DFT results

| crystal | space group | functional | result |
|---|---|---|---|
| Ca2Pd4Sn3Ge | No. 115 | r2SCAN | imaginary part of the interband dielectric function at 0.5 eV 60; imaginary part of the interband dielectric function at 0.75 eV 60; imaginary part of the interband dielectric function at 1 eV 39; imaginary part of the interband dielectric function at 1.25 eV 29; imaginary part of the interband dielectric function at 1.5 eV 15; imaginary part of the interband dielectric function at 2 eV 8.1 |
| Cu2ZnGa | No. 59 | r2SCAN | imaginary part of the interband dielectric function at 0.5 eV 39; imaginary part of the interband dielectric function at 0.75 eV 13; imaginary part of the interband dielectric function at 1 eV 5.8; imaginary part of the interband dielectric function at 1.25 eV 5.7; imaginary part of the interband dielectric function at 1.5 eV 5.1; imaginary part of the interband dielectric function at 2 eV 16 |
| ZnGa4Al7 | No. 164 | r2SCAN | imaginary part of the interband dielectric function at 3 eV 6.0; imaginary part of the interband dielectric function at 5 eV 1.1 |
| Hf4AgZn | No. 123 | r2SCAN | imaginary part of the interband dielectric function at 0.5 eV 49; imaginary part of the interband dielectric function at 0.75 eV 31; imaginary part of the interband dielectric function at 1 eV 30; imaginary part of the interband dielectric function at 1.25 eV 24; imaginary part of the interband dielectric function at 1.5 eV 22; imaginary part of the interband dielectric function at 2 eV 21 |